Calculated properties

r2SCAN+rVV10 predicts that C1 O2 (No. 136) has a pressure derivative of the band gap of 20.6 meV/GPa, a calculated volume deformation potential of the band gap a_V of -0.22 eV, a calculated volume deformation potential of the minimum direct band gap of -1.67 eV and an incompressibility K of 10.9 GPa. When C1 O2 (Pa-3) is measured, the bulk modulus is 6.35 GPa (150 K, adiabatic).
r2SCAN gives Na1 O12 P3 Sn4 (No. 161) a pressure derivative of the band gap of -56.2 meV/GPa, a calculated volume deformation potential of the band gap a_V of 0.99 eV, a calculated volume deformation potential of the minimum direct band gap of 0.99 eV and an incompressibility K of 17.6 GPa.
r2SCAN predicts that B3 O6 Tb1 (No. 60) (remark: 4f levels left out) has a pressure derivative of the band gap of 87.2 meV/GPa, a calculated volume deformation potential of the band gap a_V of -11.0 eV and an incompressibility K of 126 GPa.
r2SCAN+rVV10 gives C16H40CuN14 (No. 87) a pressure derivative of the band gap of 9.9 meV/GPa, a calculated volume deformation potential of the band gap a_V of -0.12 eV, a calculated volume deformation potential of the minimum direct band gap of -0.03 eV and an incompressibility K of 11.8 GPa.
r2SCAN predicts that KPO3NH3 (P21/c) has a pressure derivative of the band gap of 111 meV/GPa, a calculated volume deformation potential of the band gap a_V of -3.54 eV, a calculated volume deformation potential of the minimum direct band gap of -3.71 eV and an incompressibility K of 32.0 GPa.
r2SCAN predicts that cubic perovskite LiBaF3 has a pressure derivative of the band gap of 22.4 meV/GPa, a calculated volume deformation potential of the band gap a_V of -1.80 eV, a calculated volume deformation potential of the minimum direct band gap of -1.80 eV and an incompressibility K of 80.1 GPa. When it is measured, the bulk modulus is 74.24 GPa (single crystal, 293 K, adiabatic, ultrasonic pulse).
r2SCAN gives La4CuAl3O12 (Im-3m) a pressure derivative of the band gap of 10.1 meV/GPa, a calculated volume deformation potential of the band gap a_V of -2.08 eV, a log-log slope of magnetic moment versus volume of 0.04 and an incompressibility K of 206 GPa.
r2SCAN+rVV10 gives C2H7O8PSr (No. 14) a pressure derivative of the band gap of -14.2 meV/GPa, a calculated volume deformation potential of the band gap a_V of 0.59 eV, a calculated volume deformation potential of the minimum direct band gap of 0.23 eV and an incompressibility K of 41.6 GPa.
r2SCAN+rVV10 gives As1 Ba3 N1 (No. 194) a pressure derivative of the band gap of -51.1 meV/GPa, a calculated volume deformation potential of the band gap a_V of 1.78 eV, a calculated volume deformation potential of the minimum direct band gap of 1.78 eV and an incompressibility K of 34.9 GPa.
r2SCAN gives Ba3Nb2O2(PO4)4 (P-1) a pressure derivative of the band gap of 35.5 meV/GPa, a calculated volume deformation potential of the band gap a_V of -1.81 eV, a calculated volume deformation potential of the minimum direct band gap of -1.64 eV and an incompressibility K of 51.1 GPa.
r2SCAN gives As1 Cd1 Ge1 P1 (No. 9) a pressure derivative of the band gap of 90.7 meV/GPa, a calculated volume deformation potential of the band gap a_V of -6.11 eV, a calculated volume deformation potential of the minimum direct band gap of -6.11 eV and an incompressibility K of 67.4 GPa.
r2SCAN+rVV10 predicts that GaBr2 (R3c) has a pressure derivative of the band gap of -232 meV/GPa, a calculated volume deformation potential of the band gap a_V of 3.05 eV, a calculated volume deformation potential of the minimum direct band gap of 1.87 eV and an incompressibility K of 13.2 GPa.
r2SCAN+U predicts that Ca2MnSbO6 (P-1) has a pressure derivative of the band gap of -22.9 meV/GPa, a calculated volume deformation potential of the band gap a_V of 3.48 eV, a calculated volume deformation potential of the minimum direct band gap of 2.90 eV, a log-log slope of magnetic moment versus volume of 0.20 and an incompressibility K of 152 GPa.
r2SCAN+rVV10 predicts that K2 Mg1 Se4 Sn1 (No. 121) has a pressure derivative of the band gap of 44.0 meV/GPa, a calculated volume deformation potential of the band gap a_V of -1.14 eV, a calculated volume deformation potential of the minimum direct band gap of -1.28 eV and an incompressibility K of 25.8 GPa.
r2SCAN gives Li2Ca2Si2O7 (P6122) a pressure derivative of the band gap of 60.6 meV/GPa, a calculated volume deformation potential of the band gap a_V of -5.42 eV, a calculated volume deformation potential of the minimum direct band gap of -5.49 eV and an incompressibility K of 89.5 GPa.
r2SCAN+rVV10 gives MgHgTe2 (I-42d) a pressure derivative of the band gap of 89.8 meV/GPa, a calculated volume deformation potential of the band gap a_V of -3.64 eV, a calculated volume deformation potential of the minimum direct band gap of -3.64 eV and an incompressibility K of 40.6 GPa.
r2SCAN gives P1 Rh1 Se1 (No. 14) a pressure derivative of the band gap of 8.4 meV/GPa, a calculated volume deformation potential of the band gap a_V of -1.22 eV, a calculated volume deformation potential of the minimum direct band gap of -1.33 eV and an incompressibility K of 146 GPa.
r2SCAN predicts that BaYCuSeS2 (Cmcm) has a pressure derivative of the band gap of -2.1 meV/GPa, a calculated volume deformation potential of the band gap a_V of 0.10 eV, a calculated volume deformation potential of the minimum direct band gap of -0.53 eV and an incompressibility K of 50.6 GPa.
r2SCAN predicts that Ag2 F6 Ru1 (No. 136) has a pressure derivative of the band gap of -24.7 meV/GPa, a calculated volume deformation potential of the band gap a_V of 1.23 eV, a calculated volume deformation potential of the minimum direct band gap of 1.40 eV, a log-log slope of magnetic moment versus volume of 0.02 and an incompressibility K of 49.9 GPa.
r2SCAN+rVV10 gives Mg2 Rb2 S3 (No. 12) a pressure derivative of the band gap of 94.9 meV/GPa, a calculated volume deformation potential of the band gap a_V of -2.98 eV, a calculated volume deformation potential of the minimum direct band gap of -3.08 eV and an incompressibility K of 31.4 GPa.
r2SCAN+rVV10 predicts that La1 S3 Y1 (No. 62) has a pressure derivative of the band gap of -18.7 meV/GPa, a calculated volume deformation potential of the band gap a_V of 1.30 eV, a calculated volume deformation potential of the minimum direct band gap of 1.30 eV and an incompressibility K of 69.4 GPa.
r2SCAN+U predicts that Mg1 O4 V2 (No. 1) has a pressure derivative of the band gap of -6.4 meV/GPa, a calculated volume deformation potential of the band gap a_V of 1.13 eV, a calculated volume deformation potential of the minimum direct band gap of 1.07 eV, a log-log slope of magnetic moment versus volume of 0.23 and an incompressibility K of 177 GPa.
r2SCAN+rVV10 predicts that Pt2 S6 V1 (No. 2) has a pressure derivative of the band gap of -23.4 meV/GPa, a calculated volume deformation potential of the band gap a_V of 0.78 eV, a calculated volume deformation potential of the minimum direct band gap of 1.17 eV, a log-log slope of magnetic moment versus volume of 0.11 and an incompressibility K of 33.3 GPa.
r2SCAN+U gives SrYCoO4 (I4mm) a pressure derivative of the band gap of 4.4 meV/GPa, a calculated volume deformation potential of the band gap a_V of -0.76 eV, a calculated volume deformation potential of the minimum direct band gap of -2.99 eV and an incompressibility K of 171 GPa.